Calculated properties

InGaSSe, sheet, two layers, parallel, Se over In
functional: PET-OMat-S+D3(BJ) (machine-learned potential)
interlayer binding energy of the bilayer: 0.294 J m-2

Bi2S3, sheet, two layers, turned 180°, S over S
functional: PBE+D3(BJ)
interlayer binding energy of the bilayer: 0.194 J m-2

BiScSe$_2$Te, atomically thin sheet, double layer, interlayer rotation 180°, Te at the Sc top site
functional: PET-OMAD-S+D3(BJ) (machine-learned potential)
interlayer binding energy of the bilayer: 0.722 J m-2

CaCl$_2$, atomically thin sheet, bilayer, parallel stacking, Cl over Cl
functional: PBE+D3(BJ)
interlayer binding energy of the bilayer: 0.107 J m-2

HfSe$_2$, atomically thin sheet, parallel-stacked bilayer with Se directly above non-interfacial Se
functional: PBE+D3(BJ)
interlayer binding energy of the bilayer: 0.410 J m-2

GaInS$_2$, atomically thin sheet, 2L, θ = 0°, S-over-hollow registry
functional: PET-OMat-S+D3(BJ) (machine-learned potential)
interlayer binding energy of the bilayer: 0.284 J m-2

YCl, atomically thin sheet, 2L, parallel, top-layer Cl over bottom-layer Y
functional: vdW-DF2
interlayer binding energy of the bilayer: 0.295 J m-2

HgPbTe$_2$, atomically thin sheet, bilayer, parallel stacking, Te over Te
functional: MACE-MPA-0+D3(BJ) (machine-learned potential)
interlayer binding energy of the bilayer: 0.187 J m-2

MoTe2, sheet, two layers, turned 180°, Te over Te
functional: DFT (LDA)
interlayer binding energy of the bilayer: 0.086 J m-2

MoSeTe, atomically thin sheet, double layer, interlayer rotation 180°, Te at the Mo top site
functional: PBE+D3(BJ)
interlayer binding energy of the bilayer: 0.573 J m-2

GaInO$_2$, atomically thin sheet, bilayer, 180° twist, O above a hollow site
functional: PBE+D3(BJ)
interlayer binding energy of the bilayer: 0.317 J m-2

ScSbSe2Te, sheet, two layers, turned 180°, Te over Se
functional: PBE+D3(BJ)
interlayer binding energy of the bilayer: 0.265 J m-2

TiSe$_2$, atomically thin sheet, 2L, parallel, top-layer Se over bottom-layer Ti
functional: PET-OMat-S+D3(BJ) (machine-learned potential)
interlayer binding energy of the bilayer: 0.453 J m-2

SnS$_2$, atomically thin sheet, bilayer, 180° twist, S on top of S
functional: revPBE+D3
interlayer binding energy of the bilayer: 0.198 J m-2

BN, atomically thin sheet, 2L, parallel, top-layer N over bottom-layer B
functional: rev-vdW-DF2
interlayer binding energy of the bilayer: 0.323 J m-2

PtSe$_2$, atomically thin sheet, 2L, parallel, top-layer Se over bottom-layer Pt
functional: PBE+D3(BJ)
interlayer binding energy of the bilayer: 0.444 J m-2

BiSbSe$_3$, atomically thin sheet, bilayer, 180° twist, Se on top of Se
functional: DFT-HSE06
remark: doubtful: it includes the strain energy of another functional's geometry
interlayer binding energy of the bilayer: -0.038 J m-2

AsSbSe$_2$Te, atomically thin sheet, bilayer, 180° twist, Se on top of Se
functional: SevenNet-0+D3(BJ) (machine-learned potential)
interlayer binding energy of the bilayer: 0.247 J m-2

InSe, atomically thin sheet, double layer, interlayer rotation 180°, Se at the In top site
functional: PBE+D3
interlayer binding energy of the bilayer: 0.276 J m-2

Hf$_2$N$_2$IBr, atomically thin sheet, double layer, interlayer rotation 180°, I at the Hf top site
functional: PET-MAD-S 1.6+D3(BJ) (machine-learned potential)
interlayer binding energy of the bilayer: 0.330 J m-2

WS$_2$, atomically thin sheet, bilayer, 180° twist, S above a hollow site
functional: PET-OMat-S+D3(BJ) (machine-learned potential)
interlayer binding energy of the bilayer: 0.494 J m-2

Tl$_2$O, atomically thin sheet, 180°-twisted bilayer with Tl directly above non-interfacial Tl
functional: PBEsol+D3(BJ)
interlayer binding energy of the bilayer: 0.691 J m-2

ZrS$_2$, atomically thin sheet, 180°-twisted bilayer with S directly above non-interfacial S
functional: PBE+D3(BJ)
interlayer binding energy of the bilayer: 0.363 J m-2

Bi$_2$Te$_3$, atomically thin sheet, 2L, parallel, top-layer Te over bottom-layer Bi
functional: DFT (LDA)
interlayer binding energy of the bilayer: 0.220 J m-2

CdI$_2$, atomically thin sheet, bilayer, parallel stacking, I over I
functional: DFT (LDA)
interlayer binding energy of the bilayer: 0.072 J m-2